We ran r²SCAN on Cu₂Mg₂SrGe₂ (R-3m) and found that its optical dielectric constant (real part, 633 nm) is 13 and its imaginary part of the dielectric function at 633 nm is 14.

When RhPdNiS₄ (Imma) is calculated with r²SCAN, the optical dielectric constant (real part, 633 nm) is 4.5 and the imaginary part of the dielectric function at 633 nm is 16.

We ran r²SCAN on PtLa₂Si (P2₁/m) and found that its optical dielectric constant (real part, 633 nm) is 0.08 and its imaginary part of the dielectric function at 633 nm is 16.

We ran r²SCAN on Zn₆Ag₅Mg (Immm) and found that its optical dielectric constant (real part, 633 nm) is -17 and its imaginary part of the dielectric function at 633 nm is 17.

When AlNi₇ (Fm-3m) is calculated with r²SCAN, the optical dielectric constant (real part, 633 nm) is -10 and the imaginary part of the dielectric function at 633 nm is 17.

When U₂MnN₃ (Immm) is calculated with r²SCAN, the optical dielectric constant (real part, 633 nm) is 3.9 and the imaginary part of the dielectric function at 633 nm is 10.

We ran r²SCAN on Ta8W2Mo (C2/m) and found that its optical dielectric constant (real part, 633 nm) is -0.04 and its imaginary part of the dielectric function at 633 nm is 18.

We ran r²SCAN on Sn₂Ti₅As₂ (Cmce) and found that its optical dielectric constant (real part, 633 nm) is 3.1 and its imaginary part of the dielectric function at 633 nm is 16.